Compound  Symmetry  Case  Method  Remark  Calculated band gap [eV]  lab value
MoO3-II  P21/m  -  hybrid DFT (HSE06)  -  3.29  MoO3 (Pnma): optical gap 3.05 eV
perovskite KTaO3  -  -1.5% uniaxial strain along [001]  DFT (r2SCAN)  -  2.57  unstrained KTaO3 (perovskite, Pm-3m): band gap 3.5 eV
SnSi4C  P3m1  -1.6% biaxial strain in the (0001) plane  SCAN  -  0.00  -
Na2LiPO4  Pmn21  -  DD-r2SCANH  -  8.91  -
BaPd2H4  I4/mmm  -  DFT-PBEsol  -  0.00  -
TlOCl  Pmmn  start: r²SCAN  GW (G₀W₀@r2SCAN)  -  1.61  -
zinc-blende CdS  F-43m  +1.2% uniaxial strain along [111]  rSCAN  -  1.37  unstrained CdS (sphalerite, F-43m): band gap 2.42 eV (298 K)
CsRbPdCl6  F-43m  -  hybrid DFT (HSE06)  -  2.44  -
AgHg2AuO4  P-1  -  vdW-DF3-opt2  -  0.68  -
WOs2  Cmcm  -  DFT-PBE  -  0.00  -
Cu2O  Pn-3m  +1% biaxial strain in the (001) plane, other dimensions held  HSEsol  -  2.01  unstrained Cu2O (Pn-3m): band gap 2.17 eV (300 K, direct)
cubic BN  -  -  PBE0@PBE  -  6.51  band gap 6.4 eV (cubic)
HT-LiCoO2  -  -  DFT-PBEsol  doubtful  0.97  -
LiRuGa2  Fm-3m  -  DFT (r2SCAN)  -  0.00  -
ScCuC  Pnma  -  DFT (r2SCAN)  -  0.00  -
Pb5As3O9Cl  P63/m  -  hybrid DFT (HSE06)  -  3.56  -
CaGeO3  R-3c  -  hybrid DFT (HSE06)  -  3.74  -
Na2HfF6  P321  -  DFT (r2SCAN)  -  8.22  -
cubic BAs  F-43m  +3% biaxial strain in the (001) plane, other dimensions held  revPBE  -  0.85  unstrained BAs (zincblende, F-43m): band gap 1.82 eV
ordered TlBr0.5Cl0.5  Pmn21  -  hybrid DFT (HSE06)  -  3.01  -
K2AgCoF6  R-3  -  r2SCAN+rVV10  -  2.09  -
zinc-blende Si0.5Ge0.5  -  -1.5% biaxial strain in the (001) plane  GW (G₀W₀@PBE)  -  0.84  Si0.5Ge0.5 (alloy, amorphous): optical gap 1.43 eV (film, hydrogenated a-Si,Ge:H, about 50 at.% Ge, magnetron sputtered, Tauc plot)
Sr2NdTaO6  P21/c  -  hybrid DFT (HSE06)  4f levels left out  5.29  -
B5P3As2  R3m  +3% uniaxial strain along [0001]  hybrid DFT (HSE06)  -  1.63  -
zinc-blende GaP  F-43m  -3% biaxial strain in the (111) plane, other dimensions held  DFT (LDA)  -  1.16  unstrained GaP (zincblende, F-43m): band gap 2.27 eV (300 K)
ordered Sn0.5Ge0.5Te  Cm  (010) surface plane, 6.4 Å film  HSE06@PBE  -  0.88  -
dolomite-type Mg0.5Cd0.5CO3  R-3  -  DD-RSH-CAM with spin-orbit coupling  -  8.15  -
spinel Lu2MgSe4  -  -  hybrid DFT (HSE06)  -  2.27  -
ScAlCO  R-3m  -  PBE0  -  1.86  -
Cu3Au-type Pt3In  -  -1.5% biaxial strain in the (001) plane, other dimensions held  vdW-DF-C09  -  0.00  unstrained Pt3In (Cu3Au type, Pm-3m): band gap 0 eV (a metal, no gap)
ThTeIF  P21/m  -  hybrid DFT (HSE06)  -  2.49  -
CaFeP2  Cccm  -  DFT (r2SCAN)  -  0.00  -